{"formula": "HfZrAg₈", "sg": "C2/m", "case": "+1.2% axial strain in the [100] direction", "xc": "r2SCAN", "density of electronic states g(E) within roughly 0.2 eV on either side of the Fermi level [states/eV per atom]": 0.417, "strain-induced change in total energy [meV per atom]": 0.587, "uniaxial stress σ (positive in tension) [GPa]": 1.026}
{"formula": "ScZrRh₂", "sg": "P4/mmm", "xc": "r²SCAN+rVV10", "density of electronic states g(E) within roughly 0.2 eV on either side of the Fermi level [states/eV per atom]": 0.755}
{"formula": "V₈Co (1 1 0) surface", "sg": "I4/mmm", "case": "6.2 Å thick layer", "xc": "r2SCAN", "density of electronic states g(E) within roughly 0.2 eV on either side of the Fermi level [states/eV per atom]": 1.326}
{"formula": "WMoSn", "sg": "I4/mmm", "xc": "r²SCAN+rVV10", "density of electronic states g(E) within roughly 0.2 eV on either side of the Fermi level [states/eV per atom]": 0.283}
{"formula": "PbCdSn₂Sb₄", "sg": "I4̄", "case": "+1.6% biaxial strain in (001), no Poisson relaxation", "xc": "r2SCAN", "density of electronic states g(E) within roughly 0.2 eV on either side of the Fermi level [states/eV per atom]": 0.298, "strain-induced change in total energy [meV per atom]": 4.755, "avg. in-plane stress (+ = tension) [GPa]": 1.218}
{"formula": "Y₃Ga₂SnGe", "sg": "Cm", "xc": "LDA", "density of electronic states g(E) within roughly 0.2 eV on either side of the Fermi level [states/eV per atom]": 0.611}
{"formula": "CsBiN", "sg": "C2/m", "case": "(010) plane strained biaxially by +2%", "xc": "r2SCAN", "density of electronic states g(E) within roughly 0.2 eV on either side of the Fermi level [states/eV per atom]": 0.591, "strain-induced change in total energy [meV per atom]": 1.677, "avg. in-plane stress (+ = tension) [GPa]": 0.329}
{"formula": "MgIr2Sn2", "case": "(10-10) film, about 12 Å thick (on the ordered crystal's own axes), with Pt for the outermost Ir", "xc": "r2SCAN", "density of electronic states g(E) within roughly 0.2 eV on either side of the Fermi level [states/eV per atom]": 0.389}
{"formula": "Mo₂Ru₃", "sg": "P3m1", "case": "P = 12 GPa", "xc": "rSCAN", "density of electronic states g(E) within roughly 0.2 eV on either side of the Fermi level [states/eV per atom]": 0.839}
{"formula": "WAlC₂", "sg": "P3m1", "xc": "PBEsol", "density of electronic states g(E) within roughly 0.2 eV on either side of the Fermi level [states/eV per atom]": 0.428, "average v_F [10⁵ m/s]": 3.281, "Voigt–Reuss–Hill shear modulus [GPa]": 58.04, "VRH-averaged elastic modulus E [GPa]": 158.1, "C11 [GPa]": 274.4, "C12 [GPa]": 153.1}
{"formula": "LaY₂Co₄Ga₂", "sg": "C2/m", "xc": "WC", "density of electronic states g(E) within roughly 0.2 eV on either side of the Fermi level [states/eV per atom]": 1.154, "spin polarisation in the vicinity of the Fermi level [%]": -30.33, "maximum atom-resolved spin moment [μ_B]": 0.851}
{"formula": "Ti₄AgZn (1 1 0) surface", "sg": "P4/mmm", "case": "6.2 Å thick layer", "xc": "PBEsol", "density of electronic states g(E) within roughly 0.2 eV on either side of the Fermi level [states/eV per atom]": 1.671}
{"formula": "LaLu₂Zn", "sg": "P4mm", "case": "lattice parameters set to LaSc₂Zn values", "xc": "N12", "density of electronic states g(E) within roughly 0.2 eV on either side of the Fermi level [states/eV per atom]": 1.000, "average v_F [10⁵ m/s]": 2.986}
{"formula": "TiCoCuZn", "sg": "F4̄3m", "xc": "GAM", "density of electronic states g(E) within roughly 0.2 eV on either side of the Fermi level [states/eV per atom]": 0.862, "average v_F [10⁵ m/s]": 2.860, "spin polarisation in the vicinity of the Fermi level [%]": -5.93, "maximum atom-resolved spin moment [μ_B]": 1.125}
{"formula": "PtCdIn", "sg": "P4/nmm", "xc": "r²SCAN-L", "density of electronic states g(E) within roughly 0.2 eV on either side of the Fermi level [states/eV per atom]": 0.436}
{"formula": "Fe₄Pt₃Ni", "sg": "I4/mmm", "xc": "r2SCAN", "density of electronic states g(E) within roughly 0.2 eV on either side of the Fermi level [states/eV per atom]": 0.574, "spin polarisation in the vicinity of the Fermi level [%]": -53.10, "maximum atom-resolved spin moment [μ_B]": 3.099}